r2SCAN gives Ir5CuZn6 (Cmmm) a reflectance at 450 nm of 52 %, a reflectance at 550 nm of 52 %, a reflectance at 633 nm of 56 % and a reflectance at 650 nm of 57 %.

r2SCAN gives Ni2PdZn4 (I4/mmm) a reflectance at 450 nm of 47 %, a reflectance at 550 nm of 58 %, a reflectance at 633 nm of 66 % and a reflectance at 650 nm of 66 %.

r2SCAN+rVV10 predicts that ScTe4 (P4/mcc) has a reflectance at 450 nm of 46 %, a reflectance at 550 nm of 46 %, a reflectance at 633 nm of 42 % and a reflectance at 650 nm of 42 %.

r2SCAN+rVV10 gives La5GaTe4 (I4/m) a reflectance at 450 nm of 22 %, a reflectance at 550 nm of 28 %, a reflectance at 633 nm of 32 % and a reflectance at 650 nm of 33 %.

r2SCAN gives LaMgRu2Ge2 (P4mm) a reflectance at 450 nm of 46 %, a reflectance at 550 nm of 49 %, a reflectance at 633 nm of 47 % and a reflectance at 650 nm of 47 %.

r2SCAN gives Sr2Pt6AlP (R-3m) a reflectance at 450 nm of 48 %, a reflectance at 550 nm of 51 %, a reflectance at 633 nm of 51 % and a reflectance at 650 nm of 51 %.

r2SCAN gives La2CuAg (Pmn2_1) a reflectance at 450 nm of 48 %, a reflectance at 550 nm of 58 %, a reflectance at 633 nm of 63 % and a reflectance at 650 nm of 64 %.

r2SCAN gives NbRuAu (Cmcm) a reflectance at 450 nm of 60 %, a reflectance at 550 nm of 60 %, a reflectance at 633 nm of 61 % and a reflectance at 650 nm of 61 %.